Computed values

At the r²SCAN level, Eu₂ZnGe₂OS₆ (P4̄2₁m, tetragonal) shows a cohesive energy of 4.27 eV per atom.
At the r2SCAN+rVV10 level, EuCdGeS₄ (Ama2, orthorhombic) shows a cohesive energy of 4.03 eV per atom.
At the r²SCAN level, ferberite (FeWO₄) (P2/c, monoclinic) shows a cohesive energy of 6.03 eV per atom.